Computed values

PaTc₂Al [P4/mmm] by r2SCAN meta-GGA => Al 3p electron count per atom (filled states) 1.9, centroid of the occupied Al 3p PDOS (E_F = 0) -2.96 eV
Pd4Au3Sn [I4/mmm] by r2SCAN meta-GGA => Sn 5p electron count per atom (filled states) 2.5, centroid of the occupied Sn 5p PDOS (E_F = 0) -4.48 eV
Y₆PtSe₃S₂ [C2/m] by r2SCAN meta-GGA => Y 4d electron count per atom (filled states) 2.1, Pt 5d electron count per atom (filled states) 8.9, centroid of the occupied Pt 5d PDOS (E_F = 0) -3.81 eV, Se 4p electron count per atom (filled states) 4.7, centroid of the occupied Se 4p PDOS (E_F = 0) -4.81 eV, S 3p electron count per atom (filled states) 4.7
CsZnFe₂Cl₈ [C2/m] by r2SCAN+U+rVV10 => Cs 5p electron count per atom (filled states) 6.0, centroid of the occupied Cs 5p PDOS (E_F = 0) -7.41 eV, Zn 3d electron count per atom (filled states) 10, centroid of the occupied Zn 3d PDOS (E_F = 0) -6.58 eV, Fe 3d electron count per atom (filled states) 6.0, centroid of the occupied Fe 3d PDOS (E_F = 0) -5.50 eV